DFT results

## 2H-MoS2 (space group P63/mmc), Ta on Mo's site next to a vacancy of Mo
HSE06 results
remark: shallow levels aren't counted
maximum stable charge: 0 e

## wurtzite gallium nitride (space group P63mc), V_{Ga}–Cd_{Ga}
HSE06 results
remark: Cd_Ga–v_Ga(+2) can rearrange into a lower defect; the host may rearrange around Cd_Ga–v_Ga(+2); Cd_Ga–v_Ga can rearrange into a lower defect; shallow levels aren't counted
maximum stable charge: 2 e

## zinc-blende InP (space group F-43m), Cd on In's site next to a vacancy of In
HSE06 results
remark: Cd_In–v_In(0) can rearrange into a lower defect; the host may rearrange around Cd_In–v_In(0); Cd_In–v_In can rearrange into a lower defect; shallow levels aren't counted
maximum stable charge: 0 e

## 4H-silicon carbide, C_{i}–B_{C}
HSE06 results
remark: B_C–C_i(+3) has rearranged away from the named sites; shallow levels aren't counted
maximum stable charge: 3 e